Computed values

* Sr2MnO3 (Immm), +0.5% uniaxial strain along [010]: r²SCAN lowest q = 0 optical phonon frequency ν_opt (minus sign if imaginary) 124.6 cm^-1
* rhombohedral ordered Sn0.5Ge2.5C (R3m, rhombohedral), -0.75% (0001) biaxial strain: GGA-PBEsol lowest q = 0 optical phonon frequency ν_opt (minus sign if imaginary) 48.30 cm^-1
* tetragonal CaMgAu2Sn (I-4m2, tetragonal): SevenNet-0 (machine-learned potential) lowest q = 0 optical phonon frequency ν_opt (minus sign if imaginary) 35.69 cm^-1
* rhombohedral NaYSeTe (R3m, rhombohedral): DFT-LDA lowest q = 0 optical phonon frequency ν_opt (minus sign if imaginary) 110.3 cm^-1
* tetragonal LaLi4Ag2 (I4/mmm, tetragonal): PET-OMAD-S (machine-learned potential) lowest q = 0 optical phonon frequency ν_opt (minus sign if imaginary) 36.03 cm^-1
* Ga7P5As2 (R3m): GGA-PBEsol lowest q = 0 optical phonon frequency ν_opt (minus sign if imaginary) 40.35 cm^-1
* ZnScSe2 (R-3m), on the lattice of MgScSe2: PET-OMat-S (machine-learned potential) lowest q = 0 optical phonon frequency ν_opt (minus sign if imaginary) 81.25 cm^-1
* tetragonal Ag2ZnPbTe4 (I-42m, tetragonal), P = 2 GPa: r²SCAN lowest q = 0 optical phonon frequency ν_opt (minus sign if imaginary) 26.09 cm^-1
* hexagonal BN (P-6m2, hexagonal), uniaxial [1-100] strain of -1.5%: rVV10 lowest q = 0 optical phonon frequency ν_opt (minus sign if imaginary) 45.45 cm^-1
* tetragonal CaIrRuGe2 (I-4m2, tetragonal), using the CaCoRuGe2 cell parameters: HISS lowest q = 0 optical phonon frequency ν_opt (minus sign if imaginary) 145.9 cm^-1
* Li2PbSSe2 (Cmc21): HSE lowest q = 0 optical phonon frequency ν_opt (minus sign if imaginary) 41.49 cm^-1
* tetragonal FePt (P4/nmm, tetragonal): r²SCAN (remark: doubtful: it relaxed to a cell whose proportions differ from the given one's by over 8%) lowest q = 0 optical phonon frequency ν_opt (minus sign if imaginary) 80.88 cm^-1
* trigonal Sr2CN2F2 (P-3m1, trigonal), uniaxial [1-100] strain of -1%: optPBE-vdW lowest q = 0 optical phonon frequency ν_opt (minus sign if imaginary) 67.20 cm^-1
* La2CdCuSi2 (P-6m2): HSE lowest q = 0 optical phonon frequency ν_opt (minus sign if imaginary) 55.41 cm^-1
* tetragonal La2CuO2 (I4/mmm, tetragonal): SevenNet-l3i5 (machine-learned potential) lowest q = 0 optical phonon frequency ν_opt (minus sign if imaginary) 42.29 cm^-1
* rhombohedral Lu2Y2GaN5 (R-3m, rhombohedral): HSE lowest q = 0 optical phonon frequency ν_opt (minus sign if imaginary) 51.63 cm^-1
* ScKF4 (P4/mmm): r²SCAN lowest q = 0 optical phonon frequency ν_opt (minus sign if imaginary) 136.1 cm^-1, orientationally averaged electronic relative permittivity ε_r,∞ 2.354, directionally averaged long-wavelength refractive index 1.534, linear birefringence (e-ray index minus o-ray index) -0.051
* Sc2SnN3 (Immm): GGA-PBEsol lowest q = 0 optical phonon frequency ν_opt (minus sign if imaginary) 88.31 cm^-1
* HfNbZnIn (P4mm): GGA-PBEsol lowest q = 0 optical phonon frequency ν_opt (minus sign if imaginary) 92.89 cm^-1
* hexagonal NaAlPH (P6_3mc, hexagonal): CAM-B3LYP lowest q = 0 optical phonon frequency ν_opt (minus sign if imaginary) 76.83 cm^-1
* ZrS2 (P63mc), -4.5% biaxial strain in the (0001) plane, other dimensions held: BEEF-vdW lowest q = 0 optical phonon frequency ν_opt (minus sign if imaginary) 16.16 cm^-1
* tetragonal Mn2As (P4/nmm, tetragonal), uniaxial [100] strain of +3%: GGA-PBEsol lowest q = 0 optical phonon frequency ν_opt (minus sign if imaginary) 56.24 cm^-1
* RbTlPdF3Br (Pm): GGA-PBEsol lowest q = 0 optical phonon frequency ν_opt (minus sign if imaginary) 25.69 cm^-1, orientationally averaged electronic relative permittivity ε_r,∞ 3.411, directionally averaged long-wavelength refractive index 1.847
* omega-Zr: GGA-PBEsol lowest q = 0 optical phonon frequency ν_opt (minus sign if imaginary) 67.68 cm^-1